{"compound": "SiO2", "space_group": "P21, monoclinic", "method": "MS0", "unit-cell volume (12 atoms) [Å³]": 184.3}
{"compound": "Ag5SbPON", "space_group": "P21", "method": "r2SCAN+rVV10", "unit cell volume (Z = 2) [Å³]": 300.4}
{"compound": "WPt3", "space_group": "P63/mmc", "method": "EAM (force field)", "unit cell volume (8 atoms) [Å³]": 128.3}
{"compound": "magnesium titanium fluoride (MgTiF6)", "space_group": "C2/m, monoclinic", "method": "r2SCAN meta-GGA", "volume of the conventional unit cell [Å³]": 217.8, "number of atoms in the cell": 16}